Simulation summary

With r2SCAN meta-GGA, we obtain for tetragonal LaHgAsO in P4/nmm a lowest optical phonon at the zone centre (negative if imaginary) of 27.72 cm⁻¹.

With Stillinger-Weber (force field), we obtain for Zn6S5Te in P3m1 a lowest optical phonon at the zone centre (negative if imaginary) of 38.23 cm⁻¹.

Calculations on tetragonal Mg2NiAu4 in I4/mmm with PET-OMat-S (machine-learned potential) yield a lowest optical phonon at the zone centre (negative if imaginary) of 15.85 cm⁻¹.

With DFT (PBEsol), we obtain for Mg6AuAg in I4/mmm a lowest optical phonon at the zone centre (negative if imaginary) of 42.41 cm⁻¹.

With DFT (PBEsol), we obtain for hexagonal BaCaTe2 in P63/mmc a lowest optical phonon at the zone centre (negative if imaginary) of 46.05 cm⁻¹, a mean lattice thermal conductivity at 300 K of 3.146 W/(m K), a lattice thermal conductivity across the c axis at 300 K of 2.947 W/(m K), a lattice thermal conductivity along the c axis at 300 K of 3.544 W/(m K) and a mean lattice thermal conductivity at 300 K with a single isotope of each element of 3.202 W/(m K).

Calculations on monoclinic PtAuBi3 in P21/m with PET-OMat-S (machine-learned potential) yield a lowest optical phonon at the zone centre (negative if imaginary) of 26.42 cm⁻¹.

Calculations on tetragonal Hf2TiNi in P4mm with DFT (PBEsol) yield a lowest optical phonon at the zone centre (negative if imaginary) of 97.66 cm⁻¹, a resistivity from phonons at 300 K (in the basal plane) of 52.49 μΩ cm, a resistivity from phonons at 300 K (along c) of 63.28 μΩ cm, an electron-phonon coupling constant λ of 0.697 and an electrons' mean free path at 300 K of 2.301 nm.

Calculations on cubic IrPdCuGa in F-43m (+2% biaxial strain parallel to (001), zero out-of-plane strain) with SOGGA yield a lowest optical phonon at the zone centre (negative if imaginary) of 133.4 cm⁻¹.